Simulation summary

crystal; symmetry; system; method; remark; ω_max(Γ) [1/cm]
NaAlSe2; C2/c, #15; +0.8% biaxial strain in the (001) plane; PET-OMat-S+D3(BJ) (machine-learned potential); "doubtful: it relaxed to a cell whose proportions differ from the given one's by over 8%; without LO-TO splitting"; 409
Mg2Zn2S3Te; Amm2, #38; at 4 GPa; HSE06; without LO-TO splitting; 418
Ta2P3; P-6m2, #187; -; r2SCAN; without LO-TO splitting; 532
TlScCdF6; P312, #149; -; r2SCAN; without LO-TO splitting; 480
YZrTi2P2; I4mm; -; r2SCAN; without LO-TO splitting; 346
ScMn2Zn4; I4/mmm, #139; -; PBEsol; "not the ground state; without LO-TO splitting"; 291
Ca2PtRhO6; C2/m, #12; -; PBEsol+U; without LO-TO splitting; 666
In5N2P2As; R3m; -; r2SCAN; without LO-TO splitting; 533
Hf2PbGeO8; Cmmm, #65; -; PBEsol; without LO-TO splitting; 756
K2HfF6; Fm-3m, #225; -; r2SCAN; "has imaginary modes; without LO-TO splitting"; 604
Mg2STe; Pmn21, #31; at 1.5 GPa; r2SCAN; without LO-TO splitting; 351
Hf3PbC; Cmcm, #63; -; MACE-MPA-0 (machine-learned potential); without LO-TO splitting; 413